crystal, symmetry, theory, result
Tm2OS2, "P21/c, No. 14", r²SCAN, unit-cell volume (20 atoms) 366.2 Å³; volume per atom 18.31 Å³
BeZnSnPbP4, "I-4, No. 82", r²SCAN, unit-cell volume (Z = 2) 347.8 Å³; volume per atom 21.74 Å³
AgZnAlTe3, "P1, No. 1", PET-OMAD-S+D3(BJ) (machine-learned potential), unit-cell volume (6 atoms) 169.9 Å³; volume per atom 28.32 Å³
Tl2CdGeTe4, "I-42m, No. 121", r²SCAN, unit-cell volume (16 atoms) 526.4 Å³; volume per atom 32.90 Å³
ScGeSbTe4, "I-4m2, No. 119", PBEsol, unit-cell volume (Z = 2) 412.9 Å³
HfCl2, P63/mmc, r2SCAN+D4, unit-cell volume (Z = 2) 127.0 Å³; volume per atom 21.17 Å³
Ta2SnO6, "C2/m, No. 12", HSE06, unit-cell volume 262.6 Å³; number of formula units Z 2
CaAg2Si2, Fmmm, PET-MAD-S 1.6 (machine-learned potential), unit-cell volume (20 atoms) 381.2 Å³